First-principles data

Formula	Symmetry	System	experiment	Functional	Result
Al₃P₂Sb	I4̄m2, tetragonal	-	-	DFT (PBEsol)	lowest optical phonon at the zone centre (negative if imaginary) 77.27 cm⁻¹; mean lattice thermal conductivity at 300 K 25.25 W/(m K); lattice thermal conductivity across the c axis at 300 K 30.51 W/(m K); mean lattice thermal conductivity at 300 K with a single isotope of each element 25.55 W/(m K)
ScInN₂	P4/mmm, tetragonal	-3% (001) biaxial strain, out-of-plane dimension fixed	-	DFT (r2SCAN)	calculated band gap 0.99 eV
PdBi₂	Pa3̄, cubic	compare: structure	PdBi2 (α, C2/m): band gap = 0 eV (a metal, no gap)	DFT (PBEsol)	band gap in PBEsol 0.00 eV
orthorhombic arsenic	-	freestanding sheet, layer number N = 1	-	r2SCAN+D3(BJ)	cleavage energy 0.46 J/m²